Sr2CaPt7B2 (R-3m)
functional: r2SCAN meta-GGA
unscreened Drude plasma frequency ħω_p: 3.17 eV
minimum Drude plasma frequency over polarization directions: 2.48 eV
lowest plasmon energy: 9.78 eV
plasmonic figure of merit −ε′/ε″ at 633 nm: 0.51
solar absorptivity of the opaque material: 40 %
visible light transmittance of a 10 nm film: 31 %